Calculated properties

Calculations on the C_{O} defect in RbNbO3 [P4mm, no. 99] (site 2c at 0.5 0 0.6) with DD-RSH-CAM yield a (4+/3+) thermodynamic transition level above the valence band edge of 3.00 eV, a (4+/3+) thermodynamic transition level below the conduction band edge of 1.61 eV, a (-/2-) thermodynamic transition level above the valence band edge of 3.67 eV and a (-/2-) thermodynamic transition level below the conduction band edge of 0.94 eV.
Calculations on BaFe4O7 [P6_3/m, no. 176] (+2.25% uniaxial strain along [1-100]) with HSE12 (remark: not the ground state) yield a calculated Eg of 3.30 eV.
With r²SCAN, we obtain for Ta2Co2GaSb [I-42d, no. 122] an average volume of tantalum atoms by Bader partitioning of 15.3 Å3, an average volume of cobalt atoms by Bader partitioning of 14.9 Å3, an average volume of gallium atoms by Bader partitioning of 15.9 Å3 and an average volume of antimony atoms by Bader partitioning of 21.4 Å3.
With r2SCAN+rVV10 with HSE06 band edges, we obtain for the V_{H} defect in C20H10BF2N3S4 [P-1, no. 2] (site 2i at 0.34 0.01 0.49, in equilibrium with the phases into which the crystal would decompose) a formation energy in the 0 charge state with the Fermi level at the valence band maximum of 2.26 eV and a formation energy in the -1 charge state with the Fermi level at the valence band maximum of 3.93 eV.
Calculations on the In7Te10 (13-41) surface [R32, no. 155] with r2SCAN+rVV10 (remark: perhaps lowered by a distortion) yield a γ_surf of 0.42 J/m2.
Calculations on CuNi2O4 [Fd-3m, no. 227] with r²SCAN yield a Curie temperature (Tc) of 457 K, a TMF of 589 K, a ΘCW of -658 K and a magnon energy bandwidth of 668 meV.
Calculations on AgIn4Sb [C2/m, no. 12] with HISS+SOC yield a calculated Eg of 0.00 eV.
With r²SCAN, we obtain for Na3Ca3AlP4 [P6_3mc, no. 186] a powder d_eff of 12.3 pm/V, a max. d_SHG (all polarizations parallel) of 21.9 pm/V and a Miller's ratio of 0.080 pm/V.
With r²SCAN, we obtain for Hf6NiAs2 [P-62m] an abs. cross section per particle volume (small sphere in water, 400–700 nm) of 14 μm²/μm³ and an abs. cross section per particle volume (small sphere in water, 700–1350 nm) of 4.3 μm²/μm³.
Calculations on RbBiSeS [R3m] with r2SCAN+rVV10 shifted to the HSE06 gap yield a calculated absorption threshold measured from the band-gap energy of 0.61 eV, an E_onset (direct absorption, α = 10/μm) of 2.69 eV, an optical absorption coefficient for vertical transitions at a wavelength of 589 nm of 0.00 per μm and a theoretical maximum power conversion efficiency of a 0.5 μm thick solar cell from direct absorption of 11.0 %.
With r²SCAN, we obtain for PtCu4 [I4/m, no. 87] an abs. cross section per particle volume (small sphere in water, 400–700 nm) of 20 μm²/μm³ and an abs. cross section per particle volume (small sphere in water, 700–1350 nm) of 4.7 μm²/μm³.
With GGA-PBEsol, we obtain for AlBN2 [P-4m2, no. 115] (at 5 GPa) (remark: without LO-TO splitting) a highest optical phonon frequency at Γ of 1080 cm^-1.